Crystal	Space group	Theory	Result
tetragonal ordered Cd0.5Zn0.5Te	P-4m2, No. 115	r2SCAN+rVV10	mean Cd on-site force constant 83 N/m; mean Zn on-site force constant 79 N/m; mean Te on-site force constant 115 N/m
trigonal ZnS	P3m1, No. 156	r2SCAN	mean Zn on-site force constant 113 N/m; mean S on-site force constant 155 N/m
mawbyite (PbFe2(AsO4)2(OH)2)	-	r2SCAN+U	mean Pb on-site force constant 70 N/m; mean Fe on-site force constant 247 N/m; mean H on-site force constant 250 N/m; mean As on-site force constant 746 N/m; mean O on-site force constant 275 N/m
tetragonal YRu2Ge2	I4/mmm, No. 139	r2SCAN	mean Y on-site force constant 64 N/m; mean Ru on-site force constant 237 N/m; mean Ge on-site force constant 209 N/m
triclinic MgGa2TeSe3	P1, No. 1	r2SCAN+rVV10	mean Mg on-site force constant 91 N/m; mean Ga on-site force constant 150 N/m; mean Te on-site force constant 120 N/m; mean Se on-site force constant 124 N/m
monoclinic Ba2AgAlS4	P2_1/c, No. 14	r2SCAN+rVV10	mean Ag on-site force constant 52 N/m; mean Ba on-site force constant 71 N/m; mean Al on-site force constant 203 N/m; mean S on-site force constant 110 N/m
tetragonal ordered Mg0.5Hg0.5SnP2	I-4, No. 82	r2SCAN+rVV10	mean Mg on-site force constant 106 N/m; mean Hg on-site force constant 73 N/m; mean Sn on-site force constant 185 N/m; mean P on-site force constant 159 N/m
tetragonal KMgBi	P4/nmm, No. 129	r2SCAN+rVV10	mean K on-site force constant 26 N/m; mean Mg on-site force constant 60 N/m; mean Bi on-site force constant 72 N/m